* α-quartz germanium oxide (#152), germanium-site aluminum neighboring the oxygen vacancy: hybrid DFT (HSE06) (remark: a lower state of Al_Ge–v_O(+2) may be missing) total spin moment for q = +2 1 Bohr magnetons
* indium tin telluride In2SnTe4 (#82), p-type conduction: r2SCAN+SOC (remark: The undoped crystal's own electrons and holes change the coefficient by 10 μV/K or more up to 10¹⁹ per cm³ at 600 K and up to 10¹⁹ at 900 K, and the second set's often at heavier doping and lower temperature too. Those values, of which some even have their sign reversed, hang on the gap, and on giving electrons and holes the same relaxation time. r2SCAN usually makes a gap too narrow. HSE06 gives these bands a gap of 0.66 eV) thermoelectric power (TEP) at 600 K with doping of 1e+18 per cubic centimetre 216 uV/K, thermoelectric power (TEP) at 600 K with doping of 1e+19 per cubic centimetre 455 uV/K, thermoelectric power (TEP) at 600 K with doping of 1e+20 per cubic centimetre 275 uV/K, thermoelectric power (TEP) at 600 K with doping of 1e+21 per cubic centimetre 101 uV/K
* HfSSe (#164), substitutionally disordered alloy: hybrid DFT (HSE06) band gap from the valence band maximum to the conduction band edge at M 1.62 eV, E_c(k ≈ (0, 0.29, 0.26)) − E_VBM 1.84 eV
* Sr(VO)2(PO4)2·4H2O (#9): r2SCAN+U formation energy relative to the convex hull 0.0 meV atom⁻¹, density 3.14 g/cc